compound; symmetry; system; functional; result
rhombohedral lead magnesium fluoride (PbMgF6); R-3, No. 148; (01-12) facet; HSE06, with the vacuum from r2SCAN+rVV10; "surface ionisation energy by HSE06 12.30 eV; surface electron affinity by HSE06 at the most stable face 6.87 eV"
half-Heusler HfCoSb; -; (111) facet; HSE06, with the vacuum from r2SCAN+rVV10; "surface ionisation energy by HSE06 4.72 eV; surface electron affinity by HSE06 3.23 eV"